Within r²SCAN, Y2CuGa3 in P3m1 is found to have a unit-cell volume of 118.5 Å³ and a number of atoms in the cell of 6.
Within PBE, SnGeSi6 in Amm2 is found to have a cell volume of 360.8 Å³ and a number of formula units Z of 2.
FeCuAl2 in Fm-3m was studied in r²SCAN, where its volume of the conventional unit cell equals 201.3 Å³ and its number of formula units Z equals 4.
Within r2SCAN+D3(BJ), MoVSe4 in P-6m2 is found to have a volume of the unit cell (6 atoms) of 122.4 Å³ and a volume per atom of 20.40 Å³.
Within PBEsol, silver antimony telluride in R-3m is found to have a cell volume (hexagonal axes) of 323.4 Å³ and a number of formula units Z of 3.
Within PET-OMAD-S (machine-learned potential), HfZrAu2 in P4mm is found to have a unit cell volume of 76.27 Å³ and a number of formula units Z of 1.
zirconium diselenide in P6_3mc was studied in PET-OMAD-S+D3(BJ) (machine-learned potential), where its conventional cell volume (Z = 2) equals 137.5 Å³.
Within r²SCAN, EuGa2O4 in Ama2 is found to have a unit cell volume (28 atoms) of 405.4 Å³.
Within PBEsol, Cd2Be4Se5S in P1 is found to have a cell volume (12 atoms) of 234.1 Å³.
CsNaH2O2 in Pm was studied in MACE-MPA-0 (machine-learned potential) (remark: doubtful: it relaxed to a cell whose proportions differ from the given one's by over 8%), where its volume of the unit cell equals 122.8 Å³, its number of formula units Z equals 1 and its volume per atom equals 20.46 Å³.
Ba2Zn2Se3S in Pm was studied in r²SCAN, where its unit-cell volume equals 276.1 Å³, its number of atoms in the cell equals 8 and its volume per atom equals 34.51 Å³.
Within PET-OMat-S (machine-learned potential), In4GaAl3P8 in P-4m2 is found to have a unit cell volume of 375.3 Å³ and a number of atoms in the cell of 16.
Within HSE06, CdZn3SSe3 in Cm is found to have a unit cell volume of 378.4 Å³ and a number of atoms in the cell of 16.
VNb2N3 in P-6m2 was studied in r²SCAN, where its cell volume (Z = 1) equals 60.76 Å³ and its volume per atom equals 10.13 Å³.
Within PBEsol, ZrTaNi2Au2Al2 in P3m1 is found to have a volume of the unit cell of 125.9 Å³, a number of formula units Z of 1 and a volume per atom of 15.74 Å³.
ZrRuSi in P-62m was studied in PBEsol, where its unit cell volume (Z = 3) equals 140.3 Å³.
Within r²SCAN, In3AlTe4 in Cmcm is found to have a volume of the unit cell of 1062 Å³ and a number of formula units Z of 4.
Within SCAN, Ti6RuTe2 in P-62m is found to have a conventional cell volume of 158.6 Å³ and a number of formula units Z of 1.
Within r²SCAN, Sr2Pd3ZnSb4 in P-4m2 is found to have a unit cell volume of 236.7 Å³ and a number of atoms in the cell of 10.
Cs4TlIn3I8 in P-3m1 was studied in PBE, where its unit cell volume (16 atoms) equals 832.0 Å³.
Within r2SCAN+rVV10, IrMoO5 in C2/c is found to have a unit cell volume of 405.4 Å³, a number of atoms in the cell of 28 and a volume per atom of 14.48 Å³.
Within PBE, MoRu in P-6m2 is found to have a volume of the conventional unit cell (2 atoms) of 29.59 Å³.
ScCuCoGa in F-43m was studied in SevenNet-0 (machine-learned potential), where its unit cell volume equals 225.4 Å³ and its number of formula units Z equals 4.
sodium hexachloropalladate(IV) in R-3 was studied in r2SCAN+rVV10, where its unit cell volume (hexagonal axes, 27 atoms) equals 617.0 Å³.
HfMoWC2 in R3m was studied in MACE-MPA-0 (machine-learned potential), where its conventional cell volume (hexagonal axes, 15 atoms) equals 188.1 Å³.
Within HSE12, Sc3Co2Pd in P4/mmm is found to have a cell volume of 102.2 Å³ and a number of formula units Z of 1.
3R-silver indium oxide was studied in PBEsol, where its volume of the conventional unit cell (hexagonal axes, Z = 3) equals 175.9 Å³.
Within r²SCAN, Hg5Se2Te3 in R3m is found to have a cell volume V (hexagonal axes) of 992.2 Å³ and a number of formula units Z of 3.
Within PBEsol, VSn in I4/mmm is found to have a cell volume V (Z = 4) of 148.9 Å³.
Within rev-vdW-DF2, Si3C2Ge in P3m1 is found to have a volume of the conventional unit cell (12 atoms) of 166.3 Å³ and a volume per atom of 13.86 Å³.
Within r²SCAN, CuMg2GaSe4 in I-42m is found to have a volume of the unit cell of 384.3 Å³, a number of atoms in the cell of 16 and a volume per atom of 24.02 Å³.
MoVS4 in P-6m2 was studied in LDA (remark: doubtful), where its unit-cell volume (Z = 1) equals 98.15 Å³.